HSE06 with spin-orbit coupling where it matters, at 300 K gives ordered CuIn0.5Ga0.5TeSe (space group C2, monoclinic) a density-of-states mass of the holes in HSE06 of 0.36 mₑ.